Computed values

## In5Cl4F3 (space group C2/m, #12)
r2SCAN+rVV10 results
volume of the conventional unit cell (Z = 2): 600.0 Å³